First-principles data

We ran r2SCAN+DMFT at 600 K with no U on the anions, paramagnetic, at long wavelengths on cubic Mg₃NiO₄ (Pm-3m, no. 221) and found that its long-wave refractive index by DMFT is 1.797.